DFT results

Ca2NpF8 in I4/mmm was studied in r2SCAN+U, where its convex hull distance ΔE_hull equals 52 meV atom⁻¹ and its density ρ equals 4.74 g cm⁻³.

Within r2SCAN+rVV10, Tl3Np3ZrS8 in R-3m is found to have a convex hull distance ΔE_hull of 45 meV atom⁻¹, a cohesive energy Ec of 5.04 eV per atom, a density ρ of 6.68 g cm⁻³ and an energy of formation including the spin-orbit interaction of -1.451 eV per atom.

Within r2SCAN+rVV10, Ba3Sr3As4P2 in P-62m is found to have a convex hull distance ΔE_hull of 39 meV atom⁻¹, a cohesive energy Ec of 3.91 eV per atom and a density ρ of 4.44 g cm⁻³.

Within DFT-r2SCAN, Cs3RbTc2O8 in C2/m is found to have a convex hull distance ΔE_hull of 7 meV atom⁻¹, a cohesive energy Ec of 4.57 eV per atom and a density ρ of 4.30 g cm⁻³.

PuCm2O6 in P-3m1 was studied in DFT-r2SCAN (remark: One compound that might be among its lowest competing phases, Pu9CmO20 (structure by analogy, space group P-1, with 30 atoms in its primitive cell), went uncalculated, so the energy above the hull may be too low), where its convex hull distance ΔE_hull equals 0.0 meV atom⁻¹.

Within DFT-r2SCAN, α-Sr3(PO4)2 in R-3m is found to have a convex hull distance ΔE_hull of 0.0 meV atom⁻¹, a cohesive energy Ec of 5.84 eV per atom and a density ρ of 4.52 g cm⁻³. As measured, it has a density of 4.53 g/cm³ (trigonal).

Within r2SCAN+rVV10, ZrGeSeS3 in Cmc21 is found to have a convex hull distance ΔE_hull of 76 meV atom⁻¹, a cohesive energy Ec of 4.66 eV per atom and a density ρ of 4.18 g cm⁻³.

Within r2SCAN+rVV10, riotintoite (Al(SO4)(OH)·3H2O) is found to have a convex hull distance ΔE_hull of 0.0 meV atom⁻¹, a cohesive energy Ec of 4.25 eV per atom and a density ρ of 2.23 g cm⁻³. Measurements on it find a density of 2.11 g/cm³ (riotintoite, single crystal).

Within r2SCAN+U, Li4NiNbO6 in C2 is found to have a convex hull distance ΔE_hull of 39 meV atom⁻¹ and a density ρ of 4.28 g cm⁻³.

CrTa2O5N in C2/m was studied in r2SCAN+U, where its convex hull distance ΔE_hull equals 53 meV atom⁻¹, its density ρ equals 8.33 g cm⁻³ and its energy of formation including the spin-orbit interaction equals -2.603 eV per atom.

Within r2SCAN+rVV10, C26H36Cd2N2Se6 in P-1 is found to have a convex hull distance ΔE_hull of 161 meV atom⁻¹, a cohesive energy Ec of 4.41 eV per atom and a density ρ of 2.18 g cm⁻³.

Within r2SCAN+rVV10, K2ZrAs2 in Ibam is found to have a convex hull distance ΔE_hull of 41 meV atom⁻¹, a cohesive energy Ec of 3.63 eV per atom and a density ρ of 3.15 g cm⁻³.

Na2InSbCl6 in R3 was studied in r2SCAN+rVV10, where its convex hull distance ΔE_hull equals 134 meV atom⁻¹, its cohesive energy Ec equals 3.02 eV per atom, its density ρ equals 2.96 g cm⁻³ and its energy of formation including the spin-orbit interaction equals -1.453 eV per atom.

Within r2SCAN+rVV10, C13H10BrNO2 in P-1 is found to have a convex hull distance ΔE_hull of 299 meV atom⁻¹, a cohesive energy Ec of 5.12 eV per atom and a density ρ of 1.76 g cm⁻³.

Within r2SCAN+rVV10, Al(OH)2At·2H2O in C2/c is found to have a convex hull distance ΔE_hull of 0.0 meV atom⁻¹, a density ρ of 3.49 g cm⁻³ and an energy of formation including the spin-orbit interaction of -1.391 eV per atom.

C7H8N4 in P21212 was studied in r2SCAN+rVV10, where its convex hull distance ΔE_hull equals 214 meV atom⁻¹, its cohesive energy Ec equals 4.83 eV per atom and its density ρ equals 1.46 g cm⁻³.

Rb2Gd2Te3S in P3m1 was studied in r2SCAN+rVV10, where its convex hull distance ΔE_hull equals 30 meV atom⁻¹, its cohesive energy Ec equals 4.33 eV per atom, its density ρ equals 5.39 g cm⁻³ and its energy of formation including the spin-orbit interaction equals -1.725 eV per atom.

Within r2SCAN+rVV10, K2AgCdBr5 in Cmc21 is found to have a convex hull distance ΔE_hull of 26 meV atom⁻¹, a cohesive energy Ec of 2.84 eV per atom and a density ρ of 4.36 g cm⁻³.

Within r2SCAN+rVV10, C11H12Cl3N2O2PS in P-1 is found to have a convex hull distance ΔE_hull of 287 meV atom⁻¹, a cohesive energy Ec of 4.59 eV per atom and a density ρ of 1.67 g cm⁻³.

Mn2GaCr3S8 in R-3m was studied in DFT-r2SCAN, where its convex hull distance ΔE_hull equals 22 meV atom⁻¹, its cohesive energy Ec equals 4.14 eV per atom and its density ρ equals 3.77 g cm⁻³.

Ba2Sr6MnTi7O22 in Cmm2 was studied in r2SCAN+U, where its convex hull distance ΔE_hull equals 64 meV atom⁻¹ and its density ρ equals 5.23 g cm⁻³.

Ba(OH)F in Pmn21 was studied in DFT-r2SCAN, where its convex hull distance ΔE_hull equals 60 meV atom⁻¹, its cohesive energy Ec equals 4.74 eV per atom and its density ρ equals 4.12 g cm⁻³.

TlPbBiS3 in P21/m was studied in r2SCAN+rVV10, where its convex hull distance ΔE_hull equals 6 meV atom⁻¹, its cohesive energy Ec equals 3.42 eV per atom, its density ρ equals 7.44 g cm⁻³ and its energy of formation including the spin-orbit interaction equals -0.435 eV per atom.

Within DFT-r2SCAN, RbLiSeF6 in P312 is found to have a convex hull distance ΔE_hull of 100 meV atom⁻¹, a cohesive energy Ec of 3.48 eV per atom and a density ρ of 3.18 g cm⁻³.

RbNi2S3 in R-3m was studied in DFT-r2SCAN, where its convex hull distance ΔE_hull equals 13 meV atom⁻¹, its cohesive energy Ec equals 3.91 eV per atom and its density ρ equals 3.88 g cm⁻³.

Within r2SCAN+U, Ca3Fe2W2O12 in R3m is found to have a convex hull distance ΔE_hull of 119 meV atom⁻¹ and a density ρ of 5.61 g cm⁻³.

SbO2F in Pnna was studied in DFT-r2SCAN, where its convex hull distance ΔE_hull equals 132 meV atom⁻¹, its cohesive energy Ec equals 3.87 eV per atom, its density ρ equals 5.10 g cm⁻³ and its energy of formation including the spin-orbit interaction equals -1.587 eV per atom.

Fr2Be3S4 in Ibam was studied in DFT-r2SCAN, where its convex hull distance ΔE_hull equals 0.0 meV atom⁻¹, its density ρ equals 4.91 g cm⁻³ and its energy of formation including the spin-orbit interaction equals -1.235 eV per atom.

Within r2SCAN+U, Ba3Sn2MoO9 in C2/m is found to have a convex hull distance ΔE_hull of 17 meV atom⁻¹, a density ρ of 7.04 g cm⁻³ and an energy of formation including the spin-orbit interaction of -2.561 eV per atom.

Na4Pd(PO4)2 in C2/m was studied in DFT-r2SCAN, where its convex hull distance ΔE_hull equals 30 meV atom⁻¹, its cohesive energy Ec equals 4.67 eV per atom and its density ρ equals 3.33 g cm⁻³.

Within r2SCAN+rVV10, Hg11Ga4As4Br16 in C2/m is found to have a convex hull distance ΔE_hull of 0.0 meV atom⁻¹, a cohesive energy Ec of 2.20 eV per atom, a density ρ of 6.05 g cm⁻³ and an energy of formation including the spin-orbit interaction of -0.594 eV per atom.

La3AgGeTe7 in P63 was studied in r2SCAN+rVV10, where its convex hull distance ΔE_hull equals 4 meV atom⁻¹, its cohesive energy Ec equals 4.36 eV per atom, its density ρ equals 6.50 g cm⁻³ and its energy of formation including the spin-orbit interaction equals -1.237 eV per atom.